r²SCAN predicts that a neutral oxygen vacancy defect in Nd2BiO2 (space group No. 139) (O-rich growth conditions) has a formation energy before geometry optimization of 6.33 eV. r²SCAN+rVV10 shifted to the HSE06 gap predicts that C9H5N3 (space group P21/c) has a refractive index at 589 nm in a direction 30° from the a axis of 1.54, an index of refraction along b at a wavelength of 589 nm of 2.25 and a RI at 589 nm (32° from the c axis) of 2.34. r²SCAN+U gives FeTi(PO4)2 (space group No. 11) an elastic tensor component C44 of 46.6 GPa, an elastic tensor component C55 of 41.5 GPa, an elastic tensor component C66 of 35.9 GPa, an elastic tensor component C15 of 1.0 GPa, an elastic tensor component C25 of 7.6 GPa and an elastic tensor component C35 of -17.5 GPa. r²SCAN predicts that Mn22SnB6 (space group No. 225) has a shear elastic modulus of 107 GPa and an elastic modulus (E) of 244 GPa. r²SCAN+U predicts that Ni3OF5 (space group No. 1) has a K0 of 122 GPa. HSE06 + spin-orbit coupling gives electrons in Ag2PdCl4 (space group Cmce) a S (600 K, doping 1e+18 cm⁻³) of -760 μV K⁻¹, a S (600 K, doping 1e+19 cm⁻³) of -561 μV K⁻¹, a S (600 K, doping 1e+20 cm⁻³) of -363 μV K⁻¹ and a S (600 K, doping 1e+21 cm⁻³) of -164 μV K⁻¹. r²SCAN gives Pd3PtSb2 (space group No. 36) an unscreened Drude plasma energy of 3.14 eV, a minimum principal-axis bare plasma energy ħω_p,min of 2.92 eV, a lowest bulk plasmon energy of 14.88 eV, a negative of the ratio of the real to the imaginary part of the permittivity at 633 nm of 0.21, an absorptance averaged over the solar spectrum in the opaque limit of 40 % and a luminous transmittance T_lum for a 10 nm thin film of 24 %. r²SCAN+rVV10 with HSE06 band edges predicts that Fm-3m CaO(100) on P42/mnm MgF2(100) has a valence band offset ΔEv (positive if lower in MgF2) of 5.06 eV and a conduction band offset ΔEc (positive if lower in MgF2) of 0.74 eV.